Formula & Space group & System & Functional & max. atomic spin moment m$_{s}$ [μB] \\
\hline
RbCrSe2 & R-3m & spins up-up-down-down & HSE06 & 3.102 \\